Simulation summary

r2SCAN+rVV10 run on Tl4PbSe3 (I4/mcm) finished: electrons per atom (filled shells, Tl 6s) = 1.7, band centre from the valence band top (filled shells, Tl 6s) = -5.21 eV, electrons per atom (filled shells, Tl 6p) = 1.2, electrons per atom (filled shells, Pb 6s) = 1.9, band centre from the valence band top (filled shells, Pb 6s) = -7.99 eV, electrons per atom (filled shells, Pb 6p) = 1.6
r²SCAN run on CaIrNiP2 (I-4m2), (100) surface plane, 9.9 Å thick finished: mean distance to the nearest neighbour = 2.406 Å, distance between the film's outermost nuclei = 8.259 Å, shortest distance between two atoms = 2.239 Å